## Pb7Bi2 [P-31m]
GGA-PBEsol results
unit-cell volume (9 atoms): 272.0 Å³
volume per atom: 30.22 Å³

## Ti2TaNbN4 [I4/mmm]
HSE results
unit-cell volume (16 atoms): 159.4 Å³